Simulation summary

DFT-PBEsol predicts that hexagonal diamond Si has a cell volume V of 80.13 Å³, a number of atoms in the cell of 4 and a volume per atom of 20.03 Å³. r²SCAN+D4 gives hexagonal GeSb2Te4 a unit-cell volume (hexagonal axes, Z = 3) of 654.6 Å³ and a volume per atom of 31.17 Å³. r²SCAN+rVV10 gives HfTe6Cl6 in Pbcm a unit cell volume (Z = 4) of 1574 Å³ and a volume per atom of 30.27 Å³. SevenNet-0 (machine-learned potential) gives Ge3Si3N8 in R-3m a conventional cell volume (hexagonal axes) of 393.3 Å³, a number of formula units Z of 3 and a volume per atom of 9.365 Å³. DFT-HSE06 predicts that Ba2HfTaO6 in Fm-3m has a unit cell volume of 562.2 Å³, a number of atoms in the cell of 40 and a volume per atom of 14.06 Å³. DFT-r2SCAN gives LaHS in P63/mmc a unit cell volume (Z = 2) of 108.9 Å³ and a volume per atom of 18.15 Å³. PET-OMat-S (machine-learned potential) gives L12 Fe3Pd a unit cell volume of 51.71 Å³, a number of atoms in the cell of 4 and a volume per atom of 12.93 Å³. mBEEF predicts that Hf4NiGaN2 in P-6m2 has a volume of the unit cell (8 atoms) of 116.0 Å³. DFT-HSE06 predicts that KNa2PO4 in I-42m has a unit-cell volume of 225.7 Å³, a number of formula units Z of 2 and a volume per atom of 14.11 Å³. DFT (LDA) gives ordered Sn0.25Si0.25Ge0.5 in Pmm2 a unit cell volume (4 atoms) of 95.22 Å³. DFT-r2SCAN gives LaInF6 in Fm-3m a unit cell volume of 684.1 Å³ and a number of atoms in the cell of 32. r²SCAN+rVV10 gives AuScO2 in R-3m a cell volume (hexagonal axes, Z = 3) of 163.8 Å³.